First-principles data

compound; space group; case; experiment; theory; result
Ta₂Se₃; P2₁/m; -; density = 10.04 g/cm³ (Mo2S3 type, X-ray density, X-ray diffraction); r²SCAN; "distance to the convex hull 19 meV/atom; energy of cohesion 5.55 eV atom⁻¹; DOS at the Fermi level 0.38 per eV per atom; unrenormalised electronic heat capacity coefficient 4.50 mJ/(mol K²); density 9.77 g/cc; ΔEf with SOC -0.851 eV atom⁻¹"
NiSnSb; R-3m; (0001) surface, 7.0 Å film; -; PBEsol+DMFT; γ 4.278 mJ/(mol K²)
Sc3TiCu4; P4/mmm; -; -; PBEsol+DMFT; γ 26.672 mJ/(mol K²)
K₃CeY₂Se₆; C2/m; -; -; r2SCAN+rVV10; "vibrational entropy at 50 K 55 J/(mol K); vibrational entropy at 100 K 176 J/(mol K); vibrational entropy at 200 K 354 J/(mol K); vibrational entropy at 298 K 467 J/(mol K); vibrational entropy at 600 K 673 J/(mol K); vibrational entropy at 1000 K 824 J/(mol K)"
Ti₂CuAl₃; P6₃/mmc; -; -; PBEsol+DMFT; γ 16.872 mJ/(mol K²)
TiNbTe₄; P2/m; -; -; r2SCAN+rVV10; "distance to the convex hull 35 meV/atom; energy of cohesion 4.27 eV atom⁻¹; DOS at the Fermi level 0.57 per eV per atom; unrenormalised electronic heat capacity coefficient 8.10 mJ/(mol K²); density 6.46 g/cc; ΔEf with SOC -0.649 eV atom⁻¹"
Sc₂AgGa₃; P3m1; -; -; r²SCAN; "distance to the convex hull 0.0 meV/atom; energy of cohesion 3.80 eV atom⁻¹; DOS at the Fermi level 0.22 per eV per atom; unrenormalised electronic heat capacity coefficient 3.12 mJ/(mol K²); density 6.13 g/cc"
Sc4Pt2Au; R-3m; -; -; r²SCAN; "distance to the convex hull 42 meV/atom; energy of cohesion 5.44 eV atom⁻¹; DOS at the Fermi level 0.67 per eV per atom; unrenormalised electronic heat capacity coefficient 11.06 mJ/(mol K²); density 9.10 g/cc; ΔEf with SOC -1.038 eV atom⁻¹"
Ba₂Au₄InSi₃; P4̄m2; -; -; r²SCAN; "distance to the convex hull 61 meV/atom; energy of cohesion 3.92 eV atom⁻¹; DOS at the Fermi level 0.42 per eV per atom; unrenormalised electronic heat capacity coefficient 10.0 mJ/(mol K²); density 9.34 g/cc; ΔEf with SOC -0.521 eV atom⁻¹"
VNi₅Zn₂; I4/mmm; -; -; r²SCAN; "distance to the convex hull 4 meV/atom; energy of cohesion 4.09 eV atom⁻¹; DOS at the Fermi level 0.49 per eV per atom; unrenormalised electronic heat capacity coefficient 9.20 mJ/(mol K²); density 8.79 g/cc"
Co₃Ni₂(0001) surface; R3̄m; thickness t = 10.0 Å; -; PBEsol+DMFT; γ 64.65 mJ/(mol K²)
Ti₂GaZn₃; R3̄m; -; -; PBEsol+DMFT; γ 18.078 mJ/(mol K²)
Ca₂RhPd₃Sb₄; P4̄m2; -; -; r²SCAN; "distance to the convex hull 79 meV/atom; energy of cohesion 3.94 eV atom⁻¹; DOS at the Fermi level 0.54 per eV per atom; unrenormalised electronic heat capacity coefficient 12.6 mJ/(mol K²); density 7.34 g/cc; ΔEf with SOC -0.722 eV atom⁻¹"
MgNb₂B₆; P6/mmm; -; -; PBEsol+DMFT; γ 4.122 mJ/(mol K²)
Mg₃O₂Se; P4/mmm; -; -; PET-MAD, harmonic, at constant volume, on a structure that the potential relaxed and DFT didn't; harmonic vibrational heat capacity at T = 298 K using a machine-learning force field (MLFF) 119.4 J/(mol K)
Sc₂IrAuGa₄; Amm2; -; -; r²SCAN; "distance to the convex hull 20 meV/atom; energy of cohesion 4.48 eV atom⁻¹; DOS at the Fermi level 0.36 per eV per atom; unrenormalised electronic heat capacity coefficient 6.72 mJ/(mol K²); density 9.21 g/cc; ΔEf with SOC -0.741 eV atom⁻¹"
Mg₂Ir₂Al₃; C2/m; -; -; r²SCAN; "distance to the convex hull 53 meV/atom; energy of cohesion 4.71 eV atom⁻¹; DOS at the Fermi level 0.38 per eV per atom; unrenormalised electronic heat capacity coefficient 6.37 mJ/(mol K²); density 7.17 g/cc; ΔEf with SOC -0.634 eV atom⁻¹"
InBi; P63mc; -; -; r2SCAN+rVV10; "distance to the convex hull 15 meV/atom; energy of cohesion 2.62 eV atom⁻¹; DOS at the Fermi level 0.02 per eV per atom; unrenormalised electronic heat capacity coefficient 0.10 mJ/(mol K²); density 7.11 g/cc; ΔEf with SOC -0.010 eV atom⁻¹"
La₅Ni₂Bi; I4/mcm; -; -; r²SCAN; "distance to the convex hull 57 meV/atom; energy of cohesion 4.36 eV atom⁻¹; DOS at the Fermi level 0.89 per eV per atom; unrenormalised electronic heat capacity coefficient 16.72 mJ/(mol K²); density 7.31 g/cc; ΔEf with SOC -0.446 eV atom⁻¹"
Ta₂NiSi₂; C2/m; -; -; r²SCAN; "distance to the convex hull 34 meV/atom; energy of cohesion 6.64 eV atom⁻¹; DOS at the Fermi level 0.14 per eV per atom; unrenormalised electronic heat capacity coefficient 1.60 mJ/(mol K²); density 11.33 g/cc; ΔEf with SOC -0.666 eV atom⁻¹"
Co3Cu2In; C2/m; -; -; PBEsol+DMFT; γ 106.92 mJ/(mol K²)
Y₄CuTeSe₂; P2/m; -; -; r2SCAN+rVV10; "distance to the convex hull 67 meV/atom; energy of cohesion 5.12 eV atom⁻¹; DOS at the Fermi level 0.57 per eV per atom; unrenormalised electronic heat capacity coefficient 10.80 mJ/(mol K²); density 5.85 g/cc; ΔEf with SOC -1.441 eV atom⁻¹"
ScSbO4; I41md; -; -; r2SCAN, quasi-harmonic to first order, at constant pressure, with the electrons' part, if any; heat capacity at constant pressure at 300 K (r2SCAN) 111.0 J/(mol K)
LaCo₂Sb₂; P4/nmm; -; -; r²SCAN; "distance to the convex hull 152 meV/atom; energy of cohesion 4.19 eV atom⁻¹; DOS at the Fermi level 0.61 per eV per atom; unrenormalised electronic heat capacity coefficient 7.15 mJ/(mol K²); density 8.34 g/cc; ΔEf with SOC -0.498 eV atom⁻¹"